Simulation summary

Q: What does vdW-DF2 give for MoW₄Ta (Cmm2)?
A: The unit cell volume is 208.1 Å³ and the number of formula units Z is 2.

Task: estimate the r²SCAN result for V2TeO7 (P212121).
Answer: unit cell volume 656.0 Å³, number of formula units Z 4 and volume per atom 16.40 Å³